First-principles data

crystal & symmetry & case & method & room-temperature linewidth of the acceptor emission band [eV] & HR factor of the defect \\
\hline
lithium zinc niobium nitride (Li$_5$ZnNbN$_4$) & Pmmn & carbon replacing nitrogen & the study of a defect (r2SCAN, along one configuration coordinate) & 0.50 & 7.3 \\